First-principles data

DFT (r2SCAN) predicts that orthorhombic HfVB4 in Pbam has a bulk modulus of 258 GPa.